DFT results

formula; space group; case; functional; remark; defect formation energy at mid-gap [eV]
Cu₂AgSbS₄; I4̄2m; Ag-on-Cu antisite defect, in the growth that favours it most; r2SCAN with HSE06 band edges; -; 0.05
Bi₂Se₂S; Pnma; H interstitial defect, in the growth that favours it most; r2SCAN+rVV10 with HSE06 band edges; -; 0.64
calcium bismuth oxide (CaBi₂O₄); C2/m; Ca self-interstitial, in the growth that favours it most; r2SCAN with HSE06 band edges; further charges may be stable; 1.31
scandium tungsten nitride (ScWN₃); R3c; Sc-on-W antisite defect, in equilibrium with the phases into which the crystal would decompose; r2SCAN with HSE06 band edges; -; 3.13
silver zinc aluminum selenide (AgZn₂AlSe₄); I4̄2m; Zn-on-Ag antisite defect, in the growth that favours it most; r2SCAN with HSE06 band edges; -; 0.19
BaB2Se4; Cccm; Eu on Ba's site, in the growth that favours it most; r2SCAN+rVV10 with HSE06 band edges; -; 0.24
barium trimolybdate; P2₁/c; H interstitial defect, in the growth that favours it most; r2SCAN with HSE06 band edges; further charges may be stable; -0.74
alpha-Si3N4; P31c; Zn on Si's site, site 6c at 0.09 0.83 0.29, in the growth that favours it most; r2SCAN with HSE06 band edges; further charges may be stable; 1.96
rock-salt SrS; Fm-3m; S vacancy, in the growth that favours it most; r2SCAN+rVV10 with HSE06 band edges; further charges may be stable; -0.72
UBa₂Na₂O₂S₄; P1̄; Ho-for-Na substitution, in the growth that favours it most; r2SCAN with HSE06 band edges; further charges may be stable; 0.28
strontium imide; Pnma; Na-for-Sr substitution, in the growth that favours it most; r2SCAN with HSE06 band edges; further charges may be stable; 0.95
YScO₄; Cm; N-for-O substitution, site 2a at 0.78 0 0.66, in equilibrium with the phases into which the crystal would decompose; r2SCAN with HSE06 band edges; -; 4.13
rubidium magnesium hydride (Rb₄Mg₃H₁₀); Cmce; Zn-for-Mg substitution, site 4a at 0 0 0, in equilibrium with the phases into which the crystal would decompose; r2SCAN with HSE06 band edges; -; 1.27
zircon lutetium vanadate; -; H interstitial defect, in the growth that favours it most; r2SCAN with HSE06 band edges; -; 0.20
calcium indium sulfide; Cccm; vacant In site, in the growth that favours it most; r2SCAN with HSE06 band edges; -; 2.07
Ca₄SiN₄; P2₁/c; Sm-for-Ca substitution, site 4e at 0.05 0.08 0.38, in the growth that favours it most; r2SCAN with HSE06 band edges; -; -0.31
iridium disulphide; Pnma; Se-for-S substitution, site 4c at 0.49 0.25 0.72, in the growth that favours it most; r2SCAN with HSE06 band edges; -; -0.04
lanthanum pyrosilicate; C2/m; O self-interstitial, in the growth that favours it most; r2SCAN with HSE06 band edges; -; 1.67
ZrGe₂O₆; C2/c; Cl-for-O substitution, site 8f at 0.13 0.49 0.95, in the growth that favours it most; r2SCAN with HSE06 band edges; -; 0.60
W₂O₁₁P₂; Pnma; Cu interstitial defect, in the growth that favours it most; r2SCAN with HSE06 band edges; further charges may be stable; -1.08
HgCdSeS; R3m; F on S's site, in the growth that favours it most; r2SCAN+rVV10 with HSE06 band edges; -; 0.84
Sn₂Ag₃Si₃P₆; I4̄3m; vacant Ag site, in the growth that favours it most; r2SCAN with HSE06 band edges; -; -0.22
zinc blende Ge₀.₅Si₀.₅; F4̄3m; Cu-for-Ge substitution, in the growth that favours it most; r2SCAN with HSE06 band edges; further charges may be stable; 1.95
chalcopyrite BeSiP₂; -; P-on-Si antisite defect, in the growth that favours it most; r2SCAN with HSE06 band edges; -; 0.45